crystal, space group, method, remark, result
CdHgTe2, P1, GGA-PBE, -, unit-cell volume 391.4 Å³; number of formula units Z 3
KBaAs, F-43m, r2SCAN+rVV10, -, unit-cell volume (Z = 4) 466.8 Å³
TaBiPb2O6, Pmna, r²SCAN, -, unit-cell volume (Z = 2) 302.8 Å³
AlB4N5, R3m, PET-OMat-S+D3(BJ) (machine-learned potential), -, "unit-cell volume (hexagonal axes, 30 atoms) 202.0 Å³"
Hg2Ge2O5, C2, r²SCAN, -, unit-cell volume 312.1 Å³; number of atoms in the cell 18
SrMnSi2O6, C2/c, r2SCAN+U, -, unit-cell volume 484.8 Å³; number of atoms in the cell 40
Al2LuYO6, I-42m, GGA-PBEsol, -, unit-cell volume 198.0 Å³; number of atoms in the cell 20
WTa2EuS6, Amm2, r²SCAN, -, unit-cell volume (20 atoms) 418.4 Å³
Sr2NaKBr6, R3, GGA-PBEsol, -, unit-cell volume (hexagonal axes) 1065 Å³; number of formula units Z 3
V3WC4, Amm2, r²SCAN, -, unit-cell volume 187.3 Å³; number of formula units Z 2; volume per atom 11.71 Å³
AgScCs2F6, Fm-3m, r²SCAN, -, unit-cell volume 723.4 Å³; number of formula units Z 4; volume per atom 18.09 Å³
Pd4ScCa3, P4/mmm, r²SCAN, -, unit-cell volume 164.6 Å³; number of formula units Z 1
TaHfSi, Ima2, PET-OMat-S (machine-learned potential), -, unit-cell volume 207.5 Å³; number of formula units Z 4
Co6FeMn, Fm-3m, GGA-PBE, -, unit-cell volume (32 atoms) 354.9 Å³
Pd6MnV2, C2/m, r²SCAN, -, unit-cell volume 264.6 Å³; number of formula units Z 2
Pt5Pa, F-43m, r²SCAN, -, unit-cell volume (Z = 4) 416.6 Å³; volume per atom 17.36 Å³
cubic Laves phase Al2La, Fd-3m, PET-OMat-S (machine-learned potential), -, unit-cell volume (24 atoms) 542.0 Å³
MgZn3Te4, Amm2, PBE+D3(BJ), -, unit-cell volume 472.6 Å³; number of atoms in the cell 16; volume per atom 29.54 Å³
CO2, P42/mnm, HSE06+D3, doubtful: two programs disagree under rVV10, unit-cell volume 90.90 Å³; number of atoms in the cell 6
Fe5PtCo, R3m, MACE-MPA-0 (machine-learned potential), -, "unit-cell volume (hexagonal axes, 21 atoms) 266.7 Å³; volume per atom 12.70 Å³"
δ′-NbN, P63/mmc, r²SCAN, -, unit-cell volume 42.64 Å³; number of atoms in the cell 4
Hf2NS, P4/mmm, MS2, -, unit-cell volume (Z = 1) 56.39 Å³; volume per atom 14.10 Å³
2H-WTe2, -, r2SCAN+rVV10, -, unit-cell volume (6 atoms) 154.2 Å³; volume per atom 25.70 Å³
BiGaIr2Nb2, I-42d, HSE06, -, unit-cell volume 462.9 Å³; number of atoms in the cell 24
MnCaC2O6, R-3, HSE06, -, unit-cell volume (hexagonal axes) 340.2 Å³; number of formula units Z 3
Ga5InP2Sb4, P3m1, GGA-PBEsol, -, unit-cell volume (12 atoms) 318.6 Å³
CdCN2, R-3m, r2SCAN+D4, -, "unit-cell volume (hexagonal axes, Z = 3) 156.5 Å³"
TiLi2F6, P42/mnm, r2SCAN+rVV10, -, unit-cell volume (18 atoms) 186.3 Å³
WTa2TiN4, P-6m2, r²SCAN, -, unit-cell volume 82.96 Å³; number of formula units Z 1
Zn2HgO3, R3, SevenNet-0+D3(BJ) (machine-learned potential), -, "unit-cell volume (hexagonal axes, Z = 6) 499.7 Å³"
CeIr2B2, Fddd, r²SCAN, -, unit-cell volume 602.4 Å³; number of formula units Z 8
AuSbO2, R-3m, HSE06, -, "unit-cell volume (hexagonal axes, 12 atoms) 193.5 Å³"